First-principles data

crystal, symmetry, method, result
Pb3Si3N8, "R3, rhombohedral", PBE+D3, "unit cell volume (hexagonal axes, 42 atoms) 557.8 Å³"
Ca6O5F, C2/m, r2SCAN+D3(BJ), unit cell volume (24 atoms) 327.7 Å³
CBrN, "Pmmn, orthorhombic", HSE06+D3, unit cell volume 143.7 Å³; number of atoms in the cell 6
LaYbSeS2, "Cmc2_1, orthorhombic", DFT (PBEsol), unit cell volume (Z = 4) 476.3 Å³
PaIrS4, "Cccm, orthorhombic", DFT (r2SCAN), unit cell volume 536.2 Å³; number of atoms in the cell 24
MgPt2Ni, C2/m, r2SCAN+rVV10, unit cell volume (Z = 2) 111.4 Å³; volume per atom 13.93 Å³
Ni3Ga7, "Im-3m, cubic", DFT (PBE), unit cell volume (Z = 4) 609.6 Å³
LiCoBO3, "P-1, triclinic", r2SCAN+U, unit cell volume (12 atoms) 116.5 Å³
ZrNbAlC, P63mc, DFT (PBEsol), unit cell volume 124.1 Å³; number of formula units Z 2
PbGe3Se4, Pm, rev-vdW-DF2, unit cell volume (8 atoms) 199.0 Å³
perovskite PrScO3, -, DFT (r2SCAN), unit cell volume 263.0 Å³; number of atoms in the cell 20
Li2MgGeO4, I-4m2, DFT (r2SCAN), unit cell volume (Z = 2) 138.1 Å³; volume per atom 8.630 Å³